First-principles data

formula	space group	functional	remark	result
Al2GeTe	P-4m2	HSEsol	-	unit cell volume (4 atoms) 104.8 Å³; volume per atom 26.20 Å³
TiHfCN	P4/mmm, #123	r2SCAN meta-GGA	-	unit cell volume (Z = 1) 44.26 Å³; volume per atom 11.06 Å³
Rb2Sc4O7	P-31m	r2SCAN meta-GGA	-	unit cell volume 189.8 Å³; number of atoms in the cell 13; volume per atom 14.60 Å³
Hg₃S₂Te	I-4m2, #119	DFT (PBEsol)	-	unit cell volume (Z = 2) 340.4 Å³
BaSr2Pd	Cmcm	r²SCAN+SOC	-	unit cell volume 670.1 Å³; number of formula units Z 4
KTaSe₃	Pm-3m, #221	CHGNet 0.3.0 (machine-learned potential)	-	unit cell volume 136.9 Å³; number of formula units Z 1
Al₃Fe	Pm-3m, #221	r2SCAN meta-GGA	doubtful	unit cell volume 53.27 Å³; number of atoms in the cell 4
CoPdZrO6	Pca21	r²SCAN+U	-	unit cell volume (72 atoms) 728.6 Å³
MgCu2SnSe4	P-42m	DFT (PBEsol)	-	unit cell volume 189.2 Å³; number of formula units Z 1
Cu2InAlSSe3	P1	r2SCAN meta-GGA	-	unit cell volume (8 atoms) 177.3 Å³
L12-ordered Cu₃Ag	-	DFT-LDA	-	unit cell volume 49.22 Å³; number of formula units Z 1; volume per atom 12.30 Å³
CO₂	Pbcn, #60	DFT-LDA	-	unit cell volume 151.3 Å³; number of atoms in the cell 12; volume per atom 12.61 Å³
Mn3InC	Pm-3m	r2SCAN meta-GGA	-	unit cell volume (5 atoms) 68.15 Å³
MgNi₂H₃	I4/mmm, #139	r2SCAN meta-GGA	-	unit cell volume (Z = 2) 92.76 Å³
NiY₂O₄	I4/mmm, #139	r2SCAN meta-GGA	-	unit cell volume (Z = 2) 167.3 Å³; volume per atom 11.95 Å³
Ca₃P₂O₈	C2/m, #12	PET-OMat-S+D3(BJ) (machine-learned potential)	-	unit cell volume 297.7 Å³; number of formula units Z 2; volume per atom 11.45 Å³
Nb2Mo2CN2	Imm2	HSE06 hybrid DFT	-	unit cell volume 158.7 Å³; number of atoms in the cell 14; volume per atom 11.34 Å³
Pt₂NiAl₄	R-3m, #166	vdW-DF3-opt2	-	unit cell volume (hexagonal axes) 313.0 Å³; number of formula units Z 3
FeGa₃	P4₂/mnm, #136	DFT (PBEsol)	-	unit cell volume (Z = 4) 246.9 Å³
BaPt₂Al₂	P4/nmm, #129	r2SCAN meta-GGA	-	unit cell volume (10 atoms) 210.4 Å³
LaRu2GeP	I4mm	r2SCAN meta-GGA	-	unit cell volume (Z = 2) 179.3 Å³; volume per atom 17.93 Å³
WN	P6₃/mmc, #194	rSCAN	-	unit cell volume 80.02 Å³; number of atoms in the cell 8
InGaAl₂N₃P	Cm, #8	PET-OMAD-S (machine-learned potential)	-	unit cell volume 223.0 Å³; number of formula units Z 2; volume per atom 13.94 Å³
YMoGe	P4/nmm, #129	r²SCAN+rVV10	-	unit cell volume (Z = 2) 118.2 Å³; volume per atom 19.70 Å³